Simulation summary

Formula; Space group; Functional; Remark; Result
MnP-type nickel monosilicide; -; HSE03; -; unit cell volume (8 atoms) 94.67 Å³
Rb2LiVO4; Cmc2_1, orthorhombic; r2SCAN; -; "unit cell volume 539.2 Å³; number of atoms in the cell 32"
R8 germanium; -; PBEsol; -; "volume of the unit cell (hexagonal axes) 493.8 Å³; number of atoms in the cell 24; volume per atom 20.58 Å³"
ZrMoMgC; P63mc; PBEsol; -; "cell volume V (8 atoms) 129.4 Å³; volume per atom 16.17 Å³"
Mg7Bi; Fm-3m; r2SCAN; -; "volume of the unit cell 749.1 Å³; number of formula units Z 4; volume per atom 23.41 Å³"
TaNb3S8; P3m1, trigonal; PBE+D3(BJ); -; volume of the conventional unit cell (12 atoms) 219.2 Å³
Pb4Zn2Se5Te; P3m1, trigonal; PBEsol; -; "unit-cell volume 386.2 Å³; number of formula units Z 1"
calcium zirconium trioxide (CaZrO3); Cmcm, orthorhombic; r2SCAN; -; "unit-cell volume 252.6 Å³; number of atoms in the cell 20"
InAlSb2; R3m, rhombohedral; PBEsol; -; unit cell volume (hexagonal axes, 12 atoms) 386.8 Å³
zinc monoselenide (ZnSe); Fm-3m, cubic; PBE; -; "cell volume 156.0 Å³; number of formula units Z 4; volume per atom 19.50 Å³"
PtInAl; F-43m, cubic; LDA; -; cell volume V (12 atoms) 229.3 Å³
RbCuF4; P2_1/c, monoclinic; r2SCAN; -; "conventional cell volume 182.0 Å³; number of atoms in the cell 12"
Hf2PdSb3; P-4m2, tetragonal; PBEsol; -; "cell volume 128.8 Å³; number of atoms in the cell 6"
Ti2InC MAX phase; -; r2SCAN; -; volume of the unit cell (Z = 2) 120.1 Å³
RaSr2WO6; R3m, rhombohedral; r2SCAN; -; cell volume (hexagonal axes, 30 atoms) 481.8 Å³
Ni-lizardite (1:1 nickel phyllosilicate); -; r²SCAN+U+rVV10; -; "cell volume 174.1 Å³; number of formula units Z 1; volume per atom 9.670 Å³"
CdZnCl2Br2; Cm, monoclinic; r²SCAN+D3(BJ); -; "unit cell volume 299.5 Å³; number of formula units Z 2"
MgCd2Zn3O6; P31m, trigonal; PBEsol; -; cell volume V (Z = 1) 157.3 Å³
Cu3Sn; P6_3/mmc, hexagonal; HSE06; -; "unit cell volume 115.5 Å³; number of atoms in the cell 8"
Ni4PtGe; P-6m2, hexagonal; PBEsol; -; "conventional cell volume 71.57 Å³; number of atoms in the cell 6"
La3ZrO; Pm-3m, cubic; r²SCAN+rVV10; -; unit cell volume (Z = 1) 129.9 Å³
BaIr4Al4; P4/nmm; r²SCAN+rVV10; -; "unit cell volume 308.7 Å³; number of atoms in the cell 18; volume per atom 17.15 Å³"
Cu3Al5; Fmm2; PET-OMAD-S (machine-learned potential); -; unit cell volume (32 atoms) 445.5 Å³
Sn4Ge3C; Cm; PBEsol; -; "unit cell volume 398.2 Å³; number of atoms in the cell 16"
CdZn5O6; Cm, monoclinic; PBE; -; "volume of the unit cell 307.6 Å³; number of atoms in the cell 24"
FePb4; P4/mcc, tetragonal; rVV10; -; "unit cell volume 283.3 Å³; number of formula units Z 2; volume per atom 28.33 Å³"
Y2ZnCo3; R-3m, rhombohedral; MS1; doubtful: it relaxed to a cell whose proportions differ from the given one's by over 8%; volume of the conventional unit cell (hexagonal axes, Z = 3) 299.9 Å³
Ca3Al8; Immm; r2SCAN; -; volume of the conventional unit cell (22 atoms) 495.0 Å³
FePtNi; I4mm; MS1; -; cell volume V (Z = 2) 75.14 Å³
KSb2; Fd-3m, cubic; PBEsol; -; "volume of the conventional unit cell 754.6 Å³; number of atoms in the cell 24"
Sr3PbS4; I4/mmm; r²SCAN+rVV10; -; "volume of the unit cell 431.7 Å³; number of formula units Z 2; volume per atom 26.98 Å³"
Zr3Co4Ge4; Immm, orthorhombic; PBEsol; -; volume of the unit cell (22 atoms) 319.3 Å³